Computed values

| formula | space group | functional | result |
|---|---|---|---|
| open-framework silicon (Si24) | - | MACE-MPA-0 (machine-learned potential) | conventional cell volume (24 atoms) 521.2 Å³ |
| HgZnTe₂ | P3m1, No. 156 | PBE | conventional cell volume 132.5 Å³; number of formula units Z 1; volume per atom 33.12 Å³ |
| GdRu₅Si₃B | P4/nmm, No. 129 | r2SCAN | unit cell volume 284.4 Å³; number of formula units Z 2 |
| Ag₂InAlS₂TeSe | P1, No. 1 | PET-MAD-S 1.6 (machine-learned potential) | unit cell volume 619.2 Å³; number of formula units Z 3 |